| Crystal | Symmetry | Method | Wavenumber of the most intense infrared band [cm⁻¹] | IR intensity of the most intense mode [km/mol] | sum of infrared (IR) band intensities [km/mol] | Highest LO frequency of the IR-active modes [cm⁻¹] |
|---|---|---|---|---|---|---|
| monoclinic MnPdAsO6 | #15 | r2SCAN+U and HSE06 | 584 | 1541 | 7364 | 726 |